orthorhombic OsCuLa₂Si₆ (Amm2) | HSE03 | cell volume (Z = 2) 358.9 Å³ | volume per atom 17.95 Å³
rhombohedral HfNbCN (R3m) | DFT-PBEsol | cell volume (hexagonal axes, Z = 3) 135.0 Å³ | volume per atom 11.25 Å³